Formula, Symmetry, Theory, Result
tetragonal SrNi2Si2N, I4/mmm, MACE-MPA-0 (machine-learned potential), cell volume 179.8 Å³; number of formula units Z 2
RbNaCu2H4, F-43m, DFT (r2SCAN), cell volume (32 atoms) 429.2 Å³
NaInO2, R-3m, MS2, "cell volume (hexagonal axes, Z = 3) 148.0 Å³; volume per atom 12.33 Å³"
rhombohedral La-Y-Ga compound LaY2Ga6, R-3m, DFT (PBEsol), "cell volume (hexagonal axes, 27 atoms) 572.2 Å³"